Sc$_2$InAl$_2$ (Cmmm) by DFT (r2SCAN) -> nearest neighbours (Al–Al) 2.59 Å, nearest neighbours (In–Al) 2.84 Å, nearest neighbours (Sc–Al) 2.96 Å
RbTa(PO$_4$)$_2$ (P$\bar{3}$) by DFT (r2SCAN) -> nearest neighbours (P–O) 1.48 Å, nearest neighbours (Ta–O) 1.96 Å, nearest neighbours (Rb–O) 3.10 Å
Co$_{21}$Sn$_2$B$_6$ (Fm$\bar{3}$m) by DFT (r2SCAN) -> nearest neighbours (Co–B) 2.07 Å, nearest neighbours (Co–Co) 2.37 Å, nearest neighbours (Co–Sn) 2.47 Å
ZrGa$_2$Al (P4/mmm) by DFT (r2SCAN) -> nearest neighbours (Ga–Al) 2.87 Å, nearest neighbours (Zr–Ga) 2.87 Å
ScMg$_2$Zn (I4/mmm) by DFT (r2SCAN) -> nearest neighbours (Sc–Zn) 2.79 Å, nearest neighbours (Mg–Zn) 2.83 Å, nearest neighbours (Mg–Mg) 3.17 Å
Sc4Mg3Al (R-3m) by DFT (r2SCAN) -> nearest neighbours (Sc–Al) 2.97 Å, nearest neighbours (Sc–Mg) 3.01 Å
Cr$_2$Ni$_6$Ir (Fmmm) by DFT (r2SCAN) -> nearest neighbours (Ni–Ni) 2.46 Å, nearest neighbours (Cr–Ni) 2.52 Å, nearest neighbours (Cr–Ir) 2.53 Å
Li2Ba2UO6 (R-3m) by DFT (r2SCAN) -> nearest neighbours (Li–O) 1.81 Å, nearest neighbours (U–O) 2.08 Å, nearest neighbours (Ba–O) 2.85 Å